DFT results

compound, space group, theory, remark, total spin moment [μB per formula unit]
tetragonal Bi2VO5, I4mm, r²SCAN+rVV10, -, 0.00
tetragonal La4PdCu, P4/mcc, DFT-r2SCAN, -, 0.00
tetragonal Ag4TeSe5, I4/m, DFT-r2SCAN, -, 0.00
rhombohedral PbF3, R-3, DFT-r2SCAN, -, 0.00
α-molybdenum digermanide, -, DFT-r2SCAN, -, 0.00
monoclinic ScTiTa2O8, P2, DFT-r2SCAN, another spin order may be lower, 1.00
monoclinic NbReO6, C2, r²SCAN+rVV10, -, 0.00
tetragonal Zr2MoN2, P4/nmm, DFT-r2SCAN, -, 0.00
orthorhombic CuAsS, Pbcn, DFT-r2SCAN, -, 0.00
tetragonal USn3, P4/mmm, TM, -, 0.00
trigonal AcRuCoO6, P312, vdW-DF2, -, 1.99
Mn5Hg3S8, P3m1, DFT-PBEsol, not the ground state, 24.85
tetragonal Pb2Fe2OS2F2, I4/mmm, AM05, another spin order may be lower, 7.82
tetragonal CaMn2F6, P4_2/mnm, r²SCAN+U, -, 0.00
Fe6GaMg, P4/mmm, DFT-r2SCAN, another spin order may be lower, 15.11
monoclinic BaAgMnV2O8, Cm, r²SCAN+U, -, 0.00